According to r2SCAN+SOC, FeCo5Pt12 [Cmmm] has a spin part of the magnetisation of 0.80 T.
According to r²SCAN, Mg3LaAs3 [No. 62] has a per-atom electron population of the occupied La(5d) states of 1.8, a per-atom electron population of the occupied La(4f) states of 0.2, a mean energy of the filled lanthanum 4f states measured from the valence band edge of -1.24 eV, a per-atom electron population of the occupied As(4s) states of 1.7, a mean energy of the filled arsenic 4s states measured from the valence band edge of -10.12 eV and a per-atom electron population of the occupied As(4p) states of 4.6.
According to PBEsol+DMFT, Ni2STe [No. 115] (same cell size and shape as Cu2STe) has a largest paramagnetic-state d-shell local moment at long times of 0.226 Bohr magnetons, a highest instantaneous on-site magnetic moment of the d electrons of 1.081 Bohr magnetons and an effective mass enhancement of 1.615.
At the r²SCAN level, Bi2AlAu3 [No. 6] shows a bulk modulus B0 of 78 GPa.